| Crystal | Symmetry | Method | Remark | Relative total energy (R-3m phase taken as zero) [meV/atom] |
|---|---|---|---|---|
| hcp Hf | P63/mmc | WC | doubtful: it includes the strain energy of another functional's geometry | -35.15 |